DFT results

* bismuth tungstate (Bi$_{2}$WO$_{6}$) (C2/m), -4.5% [010] uniaxial strain, lateral dimensions fixed: r2SCAN uniaxial stress (+ tensile, − compressive) -17.08 GPa